Calculated properties

crystal & symmetry & method & unit-cell volume [Å³] & number of formula units Z & volume per atom [Å³] \\
\hline
Sc$_{5}$RhZn$_{4}$ & P4/mmm & SevenNet-l3i5 (machine-learned potential) & 184.2 & 1 & 18.42 \\